Calculated properties

According to EAM (force field), AuAg3 (I4/mmm) has a volume of the conventional unit cell (Z = 2) of 134.5 Å³ and a volume per atom of 16.81 Å³.
According to DFT (LDA), FeCo2Pt (C2/m) has a unit cell volume of 92.72 Å³ and a number of atoms in the cell of 8.
At the DFT-PBEsol level, Cu7Ir (P4/mmm, #123) shows a unit cell volume (8 atoms) of 94.10 Å³.
At the r²SCANh level, TiPd2O6 (P2/m, #10) shows a volume of the unit cell of 185.9 Å³ and a number of atoms in the cell of 18.